Task: estimate the r²SCAN result for YAs (yttrium arsenide) (space group Pm-3m, no. 221) (lattice fixed to that of YSb) (remark: doubtful).
Answer: average vF 4.190 10⁵ m/s

Q: What does r2SCAN+D4 give for CuAg (space group P4/nmm) (remark: doubtful)?
A: The average vF is 11.22 10⁵ m/s.

Task: estimate the LDA+SOC result for Pd2PtYb (space group P4/mmm, no. 123) (under biaxial strain of +1.6% in the (001) plane).
Answer: average vF 0.660 10⁵ m/s, elastic strain energy 4.843 meV atom⁻¹ and average in-plane stress (σxx + σyy)/2 (tensile > 0) 3.053 GPa

Q: What does LAK give for CdMoZr2 (space group P4/mmm, no. 123) (remark: doubtful)?
A: The average vF is 3.426 10⁵ m/s.

Task: estimate the WC result for MgNiN (space group P4/mmm).
Answer: average vF 3.367 10⁵ m/s

Task: estimate the LDA (VWN) result for AgAu2Zn (space group Pm, no. 6) (remark: doubtful).
Answer: average vF 9.794 10⁵ m/s

Task: estimate the TPSS result for L12 Pt3Ti.
Answer: average vF 2.381 10⁵ m/s

Q: What does HSE give for CuIn2Sb (space group Amm2, no. 38)?
A: The average vF is 8.034 10⁵ m/s.

Q: What does GGA-PBEsol give for NiPt3 (space group Pmmm) (on the lattice of NiCu3) (remark: doubtful)?
A: The average vF is 3.644 10⁵ m/s.

Task: estimate the r2SCAN+SOC result for α-tantalum hemicarbide (space group P-3m1, no. 164) (under biaxial strain of -0.8% in the (11-20) plane) (remark: doubtful).
Answer: average vF 3.821 10⁵ m/s